Computed values

Formula & Symmetry & Case & Method & Result \\
\hline
Sn2ZnO5 & Cmcm, orthorhombic & point defect Sb_{Sn} & hybrid DFT (HSE06) & charge-state transition level (+1/0) referenced to the VBM 2.72 eV; charge-state transition level (+1/0) under the CBM 0.02 eV \\
InCu4Ag & F-43m, cubic & - & DFT (r2SCAN) & theoretical VBM–CBM gap 0.0 eV \\
TbRuSi & Pnma & - & DFT (r2SCAN) & ε2 at 0.5 eV excluding the intraband (Drude) term 39; ε2 at 0.75 eV excluding the intraband (Drude) term 31; ε2 at 1 eV excluding the intraband (Drude) term 25; ε2 at 1.25 eV excluding the intraband (Drude) term 22; ε2 at 1.5 eV excluding the intraband (Drude) term 20; ε2 at 2 eV excluding the intraband (Drude) term 19 \\
Ba2CdF6 & Immm & - & r2SCAN + spin-orbit coupling & Eg (r2SCAN+SOC) 5.44 eV \\